Calculated properties

In0.4375Al0.4375Ga0.125P/GaAs on AlP0.75Sb0.25(110) / HSE06+SOC / Ev(In0.4375Al0.4375Ga0.125P) - Ev(GaAs): -0.731 eV / computed band gap Eg of In0.4375Al0.4375Ga0.125P: 2.179 eV / computed band gap Eg of GaAs: 1.324 eV
CuAlOSe (space group P4/nmm), hole carriers / r2SCAN+SOC (remark: The undoped crystal's own electrons and holes change the coefficient by 10 μV/K or more up to 10²¹ per cm³ at 300 K, up to 10²¹ at 600 K and up to 10²¹ at 900 K, and the second set's often at heavier doping and lower temperature too. Those values hang on the overlap, and on giving electrons and holes the same relaxation time. r2SCAN can close a real gap. HSE06 gives these bands no gap) / 600 K Seebeck coefficient when doped to 1e+18 carriers per cubic centimeter: 49 μV K⁻¹ / 600 K Seebeck coefficient when doped to 1e+19 carriers per cubic centimeter: 50 μV K⁻¹ / 600 K Seebeck coefficient when doped to 1e+20 carriers per cubic centimeter: 51 μV K⁻¹ / 600 K Seebeck coefficient when doped to 1e+21 carriers per cubic centimeter: 55 μV K⁻¹
NaHP2O6 (space group C2/c) / r2SCAN / energy above the convex hull: 35 meV/atom / cohesive energy: 4.84 eV per atom / density ρ: 2.24 g cm⁻³
V2C(111)/Ca(111) interface / r2SCAN+rVV10 / separation work: 2.13 J/m2 / adhesion energy Wad (capped at twice the metal's surface energy): 1.12 J/m2 / wetting angle: 0 deg / interfacial distance: 1.66 Å